{"compound": "Cu2TlS2", "space_group": "I4/mmm", "method": "PET-OMat-S (machine-learned potential)", "unit-cell volume [Å³]": 197.5, "number of atoms in the cell": 10, "volume per atom [Å³]": 19.75}
{"compound": "3R-NbS2", "method": "DFT (LDA)", "unit-cell volume (hexagonal axes) [Å³]": 161.9, "number of formula units Z": 3, "volume per atom [Å³]": 17.99}